Calculated properties

At the r²SCAN level, the 119Sn Mössbauer spectrum of β-Sn2P2O7 shows a mean isomer shift δ with respect to CaSnO3 or SnO2 of 3.39 mm/s.

According to r²SCAN, the 119Sn Mössbauer spectrum of Sn6Ir4Y [I-42m, tetragonal] has a mean isomer shift δ with respect to CaSnO3 or SnO2 of 1.70 mm/s.

At the r²SCAN level, the 119Sn Mössbauer spectrum of Sn2CoSr [Cmcm, orthorhombic] shows a mean isomer shift δ with respect to CaSnO3 or SnO2 of 1.93 mm/s.

At the r²SCAN level, the 119Sn Mössbauer spectrum of Sn4AuPd2 [R-3m, rhombohedral] shows a mean isomer shift δ with respect to CaSnO3 or SnO2 of 2.17 mm/s.